| formula | space group | functional | result |
|---|---|---|---|
| BiSb$_{3}$Te$_{6}$ | R$\bar{3}$m | PBE+D3(BJ) | volume of the unit cell (hexagonal axes) 1918 Å³; number of atoms in the cell 60 |
| Y$_{2}$La$_{2}$O | P4/mmm | BEEF-vdW | volume of the unit cell 132.3 Å³; number of formula units Z 1; volume per atom 26.46 Å³ |
| HgSb$_{2}$ | P$\bar{3}$m1 | MACE-MPA-0 (machine-learned potential) | volume of the unit cell (3 atoms) 93.54 Å³ |
| Sr$_{2}$N | R$\bar{3}$m | DFT (PBEsol) | volume of the unit cell (hexagonal axes, 9 atoms) 258.2 Å³ |
| NiAgAl$_{3}$ | P3m1 | MACE-MPA-0 (machine-learned potential) | volume of the unit cell (Z = 1) 78.52 Å³ |
| FePd$_{2}$Al$_{3}$ | P$\bar{3}$m1 | DFT (r2SCAN) | volume of the unit cell 81.72 Å³; number of atoms in the cell 6 |
| Sc7InN8 | P4/mmm | SG4 | volume of the unit cell 181.7 Å³; number of formula units Z 1; volume per atom 11.36 Å³ |
| Mn$_{2}$OsSi | F$\bar{4}$3m | DFT (PBEsol) | volume of the unit cell (16 atoms) 190.2 Å³ |
| ThPd | Pnma | DFT (r2SCAN) | volume of the unit cell (Z = 4) 195.4 Å³ |
| Ti$_{2}$NiPd$_{2}$ | Cm | DFT (PBEsol) | volume of the unit cell (Z = 2) 141.0 Å³; volume per atom 14.10 Å³ |
| BaCa$_{3}$Mg$_{4}$Bi$_{8}$ | I4mm | DFT (PBEsol) | volume of the unit cell (32 atoms) 960.3 Å³; volume per atom 30.01 Å³ |
| TaSiC$_{2}$ | P$\bar{4}$m2 | vdW-DF-cx | volume of the unit cell (8 atoms) 98.61 Å³ |
| CuInTe$_{2}$ | P4$_{1}$2$_{1}$2 | r2SCAN+rVV10 | volume of the unit cell (Z = 4) 501.9 Å³; volume per atom 31.37 Å³ |
| Ag$_{2}$HgSnSe$_{4}$ | I$\bar{4}$2m | DFT (PBEsol) | volume of the unit cell (Z = 2) 437.5 Å³ |
| Cu$_{3}$BiO$_{6}$ | Cmmm | DFT (PBEsol) | volume of the unit cell (20 atoms) 221.5 Å³; volume per atom 11.07 Å³ |
| In$_{2}$TaNbO$_{8}$ | C2 | DFT (PBEsol) | volume of the unit cell 581.0 Å³; number of atoms in the cell 48 |